| compound | space group | functional | result |
|---|---|---|---|
| HfRhGe | P-62m | r²SCAN | cell volume 146.2 Å³; number of atoms in the cell 9 |
| OsO4 | C2/c | RPBE | cell volume (Z = 4) 531.0 Å³ |
| Lu24Cu7FeO48 | P-1 | r²SCAN | cell volume (Z = 1) 976.0 Å³; volume per atom 12.20 Å³ |
| Ca5Nb4O15 | P-3c1 | r²SCAN | cell volume 595.7 Å³; number of atoms in the cell 48 |
| BeCd3S4 | I-42m | GGA-PBEsol | cell volume (16 atoms) 343.7 Å³ |
| CoNiB2 | Pmc2_1 | r²SCAN+rVV10 | cell volume 61.62 Å³; number of atoms in the cell 8 |
| Ca2ZnN2 | I4/mmm | GGA-PBEsol | cell volume (Z = 2) 156.1 Å³; volume per atom 15.61 Å³ |
| BaCoGa2 | P2_1/m | PET-OMat-S (machine-learned potential) | cell volume 179.8 Å³; number of atoms in the cell 8; volume per atom 22.47 Å³ |
| InGaAl2O6 | P-3m1 | SCAN | cell volume 101.4 Å³; number of atoms in the cell 10 |
| Rb2PbCd2Se4 | C2/m | WC | cell volume (18 atoms) 539.3 Å³ |
| BaPb | P2_12_12_1 | GGA-PBE | cell volume (Z = 8) 661.0 Å³; volume per atom 41.31 Å³ |
| RbKNaF3 | Imm2 | PET-MAD-S 1.6 (machine-learned potential) | cell volume 226.5 Å³; number of formula units Z 2 |
| AgNO2 | Imm2 | PET-MAD-S 1.6+D3(BJ) (machine-learned potential) | cell volume 103.8 Å³; number of formula units Z 2; volume per atom 12.97 Å³ |
| α-LiIO3 | - | SevenNet-0 (machine-learned potential) | cell volume (10 atoms) 139.4 Å³; volume per atom 13.94 Å³ |
| MgZnTe2 | P4/mmm | r²SCAN | cell volume 100.0 Å³; number of formula units Z 1 |
| Cs2PdF6 | Fm-3m | r²SCAN | cell volume 733.0 Å³; number of atoms in the cell 36; volume per atom 20.36 Å³ |